DFT results

compound, space group, theory, remark, result
hcp Re, P63/mmc, r²SCAN, -, volume of the unit cell (2 atoms) 29.40 Å³
BaAs2P, C2, r2SCAN+rVV10, -, volume of the unit cell (16 atoms) 422.1 Å³
hexagonal Ta2PtAl3, "P6_3/mmc, No. 194", rev-vdW-DF2, -, volume of the unit cell (12 atoms) 185.6 Å³; volume per atom 15.46 Å³
triclinic Li2Hg2O2(O2), "P-1, No. 2", r²SCAN, -, volume of the unit cell (8 atoms) 101.3 Å³; volume per atom 12.66 Å³
monoclinic La6Sb3As2Se, "C2/m, No. 12", r2SCAN+rVV10, -, volume of the unit cell (Z = 2) 763.4 Å³; volume per atom 31.81 Å³
rock-salt TaC, Fm-3m, r²SCAN, -, volume of the unit cell (8 atoms) 88.88 Å³; volume per atom 11.11 Å³
monoclinic FePtSe4, "P2_1/c, No. 14", HSE, doubtful: it relaxed to a cell whose proportions differ from the given one's by over 8%, volume of the unit cell 219.3 Å³; number of formula units Z 2
orthorhombic Be8HfSc3, "Fmmm, No. 69", PET-MAD-S 1.6 (machine-learned potential), -, volume of the unit cell (48 atoms) 667.8 Å³
Ag4SiGeTe6, Cm, GGA-PBEsol, -, volume of the unit cell 716.3 Å³; number of atoms in the cell 24
K2TaNbO6, P4/mmm, MACE-MPA-0 (machine-learned potential), -, volume of the unit cell 132.2 Å³; number of formula units Z 1
Fe3V3Mo2O18, P21/m, r²SCAN, -, volume of the unit cell (52 atoms) 987.5 Å³
orthorhombic Co5Ni, "Cmmm, No. 65", SevenNet-0 (machine-learned potential), -, volume of the unit cell 130.9 Å³; number of formula units Z 2
orthorhombic ScAlSi, "Cmcm, No. 63", rSCAN, -, volume of the unit cell 205.6 Å³; number of atoms in the cell 12; volume per atom 17.14 Å³
cubic UTcRuGa, "F-43m, No. 216", GGA-PBE, -, volume of the unit cell 269.6 Å³; number of formula units Z 4
tetragonal Ag2CdGeS4, "I-4, No. 82", HSE, -, volume of the unit cell 372.7 Å³; number of atoms in the cell 16; volume per atom 23.29 Å³
orthorhombic Ba2SnOS3, "Immm, No. 71", HSE, -, volume of the unit cell 338.0 Å³; number of formula units Z 2